Calculated properties

When Ge2PdPtTi2 in Pm is calculated with DFT-r2SCAN, the E_above_hull is 33 meV per atom, the energy of cohesion is 5.31 eV atom⁻¹, the crystallographic density D_x is 8.63 g/cc and the spin-orbit-corrected formation energy per atom is -0.821 eV atom⁻¹.
When CaSe3Sn in R-3 is calculated with r2SCAN+rVV10, the E_above_hull is 110 meV per atom, the energy of cohesion is 3.85 eV atom⁻¹, the crystallographic density D_x is 4.81 g/cc and the spin-orbit-corrected formation energy per atom is -1.087 eV atom⁻¹.
When Cs2CoRhS4 in Fddd is calculated with r2SCAN+rVV10, the E_above_hull is 95 meV per atom, the energy of cohesion is 3.89 eV atom⁻¹ and the crystallographic density D_x is 4.12 g/cc.
When CuRhSe2 in R-3m is calculated with DFT-r2SCAN, the E_above_hull is 119 meV per atom, the energy of cohesion is 3.90 eV atom⁻¹ and the crystallographic density D_x is 6.38 g/cc.